Task: estimate the PET-OMat-S (machine-learned potential) result for monoclinic S (sulfur) (C2/m).
Answer: cell volume (6 atoms) 110.6 Å³

Task: estimate the DFT-r2SCAN result for tetragonal Ba2O5W (P4mm).
Answer: cell volume 142.6 Å³ and number of atoms in the cell 8

Task: estimate the DFT-PBEsol result for cubic BiLiRuZr (F-43m).
Answer: cell volume 273.6 Å³, number of formula units Z 4 and volume per atom 17.10 Å³

Task: estimate the DFT-r2SCAN result for monoclinic C5Hf6N (C2/m).
Answer: cell volume 296.4 Å³ and number of atoms in the cell 24

Task: estimate the DFT (LDA) result for orthorhombic PtSi2V2 (Immm).
Answer: cell volume (Z = 2) 133.8 Å³

Q: What does PET-MAD-S 1.6 (machine-learned potential) give for rhombohedral H4SrTi (R-3m)?
A: The cell volume (hexagonal axes) is 192.5 Å³ and the number of formula units Z is 3.

Task: estimate the DFT-r2SCAN result for tetragonal Ag3CuGe8Hf4 (I-42m).
Answer: cell volume 552.7 Å³ and number of atoms in the cell 32

Q: What does DFT-r2SCAN give for tetragonal CaAlCH (P4/nmm)?
A: The cell volume is 103.0 Å³, the number of atoms in the cell is 8 and the volume per atom is 12.88 Å³.

Q: What does MACE-MPA-0+D3(BJ) (machine-learned potential) give for Ag7TaO6 (R3)?
A: The cell volume (hexagonal axes, Z = 3) is 672.5 Å³.

Q: What does DFT-r2SCAN give for orthorhombic Co6P6Ti2Zr (Fmmm)?
A: The cell volume is 730.8 Å³ and the number of formula units Z is 4.

Task: estimate the SevenNet-0 (machine-learned potential) result for β-Ga2O3 (C2/m).
Answer: cell volume 219.2 Å³ and number of atoms in the cell 20

Task: estimate the DFT-r2SCAN result for orthorhombic O7RuY3 (C222_1).
Answer: cell volume 568.0 Å³, number of atoms in the cell 44 and volume per atom 12.91 Å³